Compound  Symmetry  Method  Remark  Result
WMoS₆  Amm2, orthorhombic  GFN1-xTB (tight binding)  doubtful: it relaxed to a cell whose proportions differ from the given one's by over 8%  cell volume 354.3 Å³; number of formula units Z 2; volume per atom 22.14 Å³
Au2SnS2Se  Cmc21  DFT-r2SCAN  -  unit cell volume 654.9 Å³; number of formula units Z 4
Li₄VO₄F  P2₁, monoclinic  DFT-r2SCAN  -  volume of the unit cell 208.2 Å³; number of formula units Z 2
TiPd₃Au₂  Cmmm, orthorhombic  DFT-r2SCAN  -  cell volume 188.3 Å³; number of formula units Z 2
MoP₂  Cmc2₁, orthorhombic  DFT (LDA)  -  volume of the unit cell (12 atoms) 171.4 Å³
Ta₃Si₂  P4/mbm, tetragonal  rMS-RPBEl  -  unit-cell volume 156.1 Å³; number of formula units Z 2; volume per atom 15.61 Å³
Ga5Sc3N8  P3m1  r²SCAN+rVV10  -  unit cell volume 198.7 Å³; number of formula units Z 1
Ta₄WRu₃  P4/mmm, tetragonal  AM05  -  unit-cell volume (8 atoms) 125.3 Å³
CrPt₂  Cmmm, orthorhombic  DFT-r2SCAN  -  conventional cell volume 176.3 Å³; number of formula units Z 4
MgNi₂Cu₃  P6/mmm, hexagonal  AM05  -  unit-cell volume 77.52 Å³; number of formula units Z 1
ThCr2Si2-type BaPd₂As₂  I4/mmm, tetragonal  PET-OMAD-S (machine-learned potential)  -  conventional cell volume 206.5 Å³; number of atoms in the cell 10
K2CrCl4  C2/m  r²SCAN+rVV10  -  unit cell volume 439.2 Å³; number of atoms in the cell 14; volume per atom 31.37 Å³
NaCl-type CsBr  -  DFT-PBEsol  -  volume of the conventional unit cell 371.4 Å³; number of formula units Z 4; volume per atom 46.42 Å³
zincblende ZnS  F4̄3m, cubic  DFT-r2SCAN  -  unit cell volume 156.5 Å³; number of formula units Z 4
MgHgZn₂S₄  Cm, monoclinic  DFT-r2SCAN  -  unit cell volume 349.2 Å³; number of atoms in the cell 16; volume per atom 21.83 Å³
HfZrSn2Se8  I-4m2  rev-vdW-DF2  -  cell volume 673.8 Å³; number of formula units Z 2; volume per atom 28.08 Å³
K₂Tl₂CrCl₆  C2/m, monoclinic  r²SCAN+U+rVV10  -  volume of the unit cell 659.3 Å³; number of formula units Z 2
ReWMo₂O₁₂  I4mm, tetragonal  DFT-PBEsol  -  unit cell volume (32 atoms) 438.9 Å³
defect chalcopyrite ZnGa₂S₄  -  DFT-PBEsol  -  cell volume V (14 atoms) 286.0 Å³
Sc₅Rh₄Cd₇  P4/mmm, tetragonal  DFT-r2SCAN  -  conventional cell volume (Z = 1) 306.7 Å³
U2Si  Pnma  DFT-r2SCAN  -  unit cell volume (12 atoms) 252.5 Å³
ilmenite-type MgSnO3  R-3  PET-OMAD-S (machine-learned potential)  -  volume of the unit cell (hexagonal axes) 340.4 Å³; number of atoms in the cell 30; volume per atom 11.35 Å³
Al₂SeS₂  P3m1, trigonal  HSE06+D3  -  unit cell volume 98.95 Å³; number of formula units Z 1
PbMoO4  I41/amd  DFT-r2SCAN  -  cell volume (Z = 4) 411.1 Å³
SnGeTe2  Pm  r²SCAN+rVV10  -  unit cell volume 120.5 Å³; number of atoms in the cell 4
CsSrCu₂Cl₆  P1̄, triclinic  r²SCAN+U+rVV10  -  unit cell volume (Z = 2) 534.8 Å³; volume per atom 26.74 Å³
Al2B2PN3  P3m1  PET-OMat-S (machine-learned potential)  -  conventional cell volume 79.63 Å³; number of formula units Z 1
AgZnInTe₃  Cm, monoclinic  DFT-r2SCAN  -  cell volume V (Z = 2) 386.0 Å³
Al4NP2As  R3m  DFT (LDA)  -  unit cell volume (hexagonal axes) 429.3 Å³; number of formula units Z 3
NaGeVO₅  C2/c, monoclinic  PBE+U  -  volume of the unit cell (32 atoms) 387.2 Å³; volume per atom 12.10 Å³
SrAlSbO4  Pccn  DFT-r2SCAN  -  cell volume (Z = 8) 878.6 Å³
Ba₂TeCl₂  I4/mmm, tetragonal  r²SCAN+rVV10  -  unit cell volume (Z = 2) 341.5 Å³